compound, space group, theory, result
SrH₂GeO₂BrCl, "Cm, No. 8", AM05, cell volume V (16 atoms) 271.9 Å³; volume per atom 16.99 Å³
AuEuSb, "P6₃/mmc, No. 194", r²SCANh, cell volume V 163.0 Å³; number of formula units Z 2
PbCd2SSe2, Imm2, TPSS, cell volume V 382.1 Å³; number of formula units Z 2; volume per atom 31.84 Å³
NbAgCs₂Se₄, "Fddd, No. 70", DFT (r2SCAN), cell volume V (64 atoms) 2296 Å³; volume per atom 35.87 Å³
NdTiGe, P4/nmm, DFT (r2SCAN), cell volume (6 atoms) 136.1 Å³
rocksalt yttrium monosulphide, "Fm3̄m, No. 225", B3LYP, conventional cell volume (8 atoms) 173.5 Å³
Be3WN4, P63mc, DFT (r2SCAN), unit cell volume (Z = 2) 142.7 Å³
BaZrF6, Fm-3m, DFT (PBEsol), volume of the unit cell 776.8 Å³; number of atoms in the cell 32
GeSiTe₃, "P2₁/c, No. 14", r²SCAN+rVV10, volume of the conventional unit cell (Z = 4) 644.2 Å³
SrCaV2O6, Pmc21, r²SCAN+U, unit cell volume 223.2 Å³; number of formula units Z 2
HfUSc₂N₄, "I4/mmm, No. 139", DFT (r2SCAN), volume of the unit cell (Z = 2) 196.5 Å³; volume per atom 12.28 Å³
Er8Os5Cu3, Pmm2, DFT (r2SCAN), volume of the conventional unit cell 350.4 Å³; number of atoms in the cell 16; volume per atom 21.90 Å³